Calculations on AgLiO (I4/mmm, #139) with r2SCAN+rVV10 yield a formation energy from the elements of -1.1 eV atom⁻¹.
With DFT-r2SCAN, we obtain for Lu2KSbTe2 (P-3m1, #164) a formation energy from the elements of -1.4 eV atom⁻¹.
With r2SCAN+rVV10, we obtain for AlCu2BS4 (P222_1, #17) (non-spin-polarized) a formation energy from the elements of -0.7 eV atom⁻¹.
Calculations on Mo2MgB2 (P4/mbm, #127) with DFT-r2SCAN yield a formation energy from the elements of -0.2 eV atom⁻¹.
Calculations on AlSbI6 (C2/m, #12) with r2SCAN+D4 yield a formation energy from the elements of -0.6 eV atom⁻¹.
Calculations on Ho3Ta2B10 (C2/m) with DFT-PBE yield a formation energy from the elements of -0.7 eV atom⁻¹.
With DFT-r2SCAN, we obtain for ScTlTe2 (P6_3/mmc, #194) a formation energy from the elements of -1.1 eV atom⁻¹.
With DFT-PBEsol, we obtain for Fe2Ru2NbTaSc2 (P4mm, #99) (1/1 superlattice) a formation energy from the elements of -0.4 eV atom⁻¹.
With r2SCAN+U+rVV10, we obtain for MnSbF8 (Cc) a formation energy from the elements of -2.5 eV atom⁻¹.
Calculations on CsAuS2 (C2/c) with r2SCANh yield a formation energy from the elements of -0.7 eV atom⁻¹.
Calculations on K2Ag2SnTe4 (Ibam) with DFT-r2SCAN yield a formation energy from the elements of -0.6 eV atom⁻¹.
Calculations on indium thiobromide (P3m1, #156) with r2SCAN+rVV10 yield a formation energy from the elements of -0.9 eV atom⁻¹.
With DFT-r2SCAN, we obtain for Gd3NF6 (Imm2, #44) a formation energy from the elements of -3.8 eV atom⁻¹.
With r2SCAN+rVV10, we obtain for NbCsI6 (F-43m, #216) a formation energy from the elements of -0.8 eV atom⁻¹.
Calculations on RbGe3AsS5 (Cc, #9) with r2SCAN+rVV10 yield a formation energy from the elements of -0.6 eV atom⁻¹.
With DFT-r2SCAN, we obtain for IrReTi2 (Fm-3m, #225) a formation energy from the elements of -0.8 eV atom⁻¹.
With r2SCAN+rVV10, we obtain for CoMnO4H (Pm, #6) a formation energy from the elements of -1.6 eV atom⁻¹.
With r2SCAN+rVV10, we obtain for K2UO5 (Immm, #71) a formation energy from the elements of -2.5 eV atom⁻¹.
Calculations on RaSCl6 (R-3m, #166) with r2SCAN+rVV10 yield a formation energy from the elements of -1.2 eV atom⁻¹.
With DFT-r2SCAN, we obtain for MgLu2O4 (Fd-3m, #227) a formation energy from the elements of -3.5 eV atom⁻¹.
With DFT-r2SCAN, we obtain for Ru2FeSn (Fm-3m) a formation energy from the elements of -0.1 eV atom⁻¹.
With HSE06+D3, we obtain for ThNBr (P4/nmm) a formation energy from the elements of -2.2 eV atom⁻¹.
With r2SCAN+U, we obtain for TiMnO4 (Pmn2_1, #31) a formation energy from the elements of -2.6 eV atom⁻¹.
With revPBE, we obtain for nitratine (nitrate of soda) a formation energy from the elements of -1.0 eV atom⁻¹. In the lab, it shows a formation enthalpy of -466.68 kJ/mol (298 K).
With r2SCAN+rVV10, we obtain for HfIn2F6 (P-3m1, #164) a formation energy from the elements of -3.1 eV atom⁻¹.
Calculations on InScN2 (R-3m, #166) with DFT-PBEsol yield a formation energy from the elements of -0.9 eV atom⁻¹.
With DFT-r2SCAN, we obtain for Zr3Sc2Si3C (P6_3/mcm, #193) a formation energy from the elements of -0.9 eV atom⁻¹.
Calculations on In2AgTe3I (Cm, #8) with r2SCAN+rVV10 yield a formation energy from the elements of -0.4 eV atom⁻¹.
Calculations on KCu2P (P4/nmm) with HSEsol yield a formation energy from the elements of -0.3 eV atom⁻¹.
Calculations on MoPt (Pmma) with DFT-PBEsol yield a formation energy from the elements of -0.4 eV atom⁻¹.
Calculations on LiYbCl3 (Cmcm) with r2SCAN+D4 yield a formation energy from the elements of -2.4 eV atom⁻¹.
Calculations on AgIr (R-3m, #166) with DFT-PBE yield a formation energy from the elements of 0.4 eV atom⁻¹.